Within r2SCAN, Ga₄RuY [#51] is found to have a real permittivity ε′ at 633 nm of 5.0 and an Im(ε) at 633 nm of 22.
Ag₂Ba₃Sr₃Zn [#38] was studied in r2SCAN, where its E_f equals -0.09 eV per atom.
MgPd14As [Amm2] was studied in r2SCAN, where its dNN(Pd–As) equals 2.56 Å, its dNN(Mg–Pd) equals 2.64 Å and its shortest Pd–Pd distance equals 2.70 Å.
Within r2SCAN, Y10Sn4C3 [I4/mmm] is found to have an Im ε_inter at ħω = 3 eV of 11 and an Im ε_inter at ħω = 5 eV of 7.8.
Within r2SCAN, PtRh₆W₅ [#71] is found to have an electronic density of states N(EF) with SO coupling of 0.53 per eV per atom and an atomization energy per atom with SOC of 6.39 eV per atom.
Within HSE06, the point defect Clᵢ in amorphous Y₄₀O₆₀ (mean value for the sites sampled) (remark: this method missed its lab check; a learned potential made the glass; only 3 of 6 sites gave a value) is found to have an unrelaxed charge transition level from E_VBM, 0 → -1 in the 0 geometry of 2.92 eV and a vertical trap depth below the conduction band edge for q = 0 → -1 of 2.34 eV.
Within r2SCAN+rVV10, amorphous Ta56Ti37Nb7 oxide (remark: a learned potential made the glass; this method failed its lab check; its conductivities tend to be low) is found to have an AF thermal conductivity at 100 K of 0.380 W/(m K), an AF thermal conductivity at 150 K of 0.529 W/(m K), an AF thermal conductivity at 200 K of 0.638 W/(m K), an AF thermal conductivity at 250 K of 0.718 W/(m K), an AF thermal conductivity at 400 K of 0.854 W/(m K) and an AF thermal conductivity at 500 K of 0.899 W/(m K).
Within r2SCAN+U, CuLi₄O₁₈P₆ [#1] is found to have a magnetisation μ0M of 0.030 T.
Cl₂Eu₇F₁₂ [#174] was studied in r2SCAN, where its volume equals 16.0 Å^3/atom.
Within r2SCAN, Pd₃Se₃Te [#8] is found to have a transverse elastic wave velocity in the polycrystal of 1.713 km/s and a Debye temperature (elastic) of 208.8 K.
Within r2SCAN, TiRh3Al2 [P4/mmm] is found to have an unscreened Drude plasma energy of 3.74 eV, a lowest principal unscreened plasma frequency of 2.58 eV, a lowest-energy plasmon of 17.84 eV, a solar absorptance αs (opaque) of 50 %, a fraction of daylight transmitted by a 10-nm-thick film of 34 % and a width of the hyperbolic region of 0.00 eV.
NaNp₃Rb₂S₈ [#7] was studied in r2SCAN+rVV10, where its magnetic moment equals 0.57 μB per atom.
Within vdW-DF-cx, AgSb2PSe2 [I-4m2] (on the lattice of AgIn2PSe2) is found to have a calculated energy band gap of 0.00 eV.
Within r2SCAN, Ca3Ir2B [C2/c] is found to have a Ca 3d projected DOS at the Fermi level (states/eV per Ca atom) of 0.24, an Ir 5d projected DOS at the Fermi level (states/eV per Ir atom) of 0.27 and a B 2p projected DOS at the Fermi level (states/eV per B atom) of 0.39.
YbCN₃H₃ [#176] was studied in r2SCAN, where its ρ × λ (worst axis) equals 178 ×10⁻¹⁶ Ω m².
Al₅Ir₆Nb [#71] was studied in r2SCAN, where its Nb 4d projected DOS at the Fermi level (states/eV per Nb atom) equals 0.42, its Ir 5d projected DOS at the Fermi level (states/eV per Ir atom) equals 0.24 and its Al 3p projected DOS at the Fermi level (states/eV per Al atom) equals 0.097.